Computed values

Formula, Symmetry, Theory, Result
BaCu2SnSe4, Ama2, r²SCAN, magnetic moment 0.00 μB per formula unit
SrRhF6, R-3m, r²SCAN, M_tot 1.00 μB per formula unit